DFT results

Q: What does harmonic phonons (r2SCAN+U, with PBEsol+U's Born charges) give for CuMoF6 (space group P-1)?
A: The mean phonon frequency by r2SCAN+U is 284 cm⁻¹, the top of the phonon spectrum by r2SCAN+U is 638 cm⁻¹, the zero-point energy by r2SCAN+U is 52.8 meV per atom and the harmonic heat capacity at 298 K by r2SCAN+U is 166.4 J/(mol K).

Task: estimate the harmonic phonons (r2SCAN+U, with PBEsol+U's Born charges) result for Li3V2OF7 (space group Cm).
Answer: mean phonon frequency by r2SCAN+U 334 cm⁻¹, top of the phonon spectrum by r2SCAN+U 700 cm⁻¹, zero-point energy by r2SCAN+U 62.0 meV per atom and harmonic heat capacity at 298 K by r2SCAN+U 257 J/(mol K)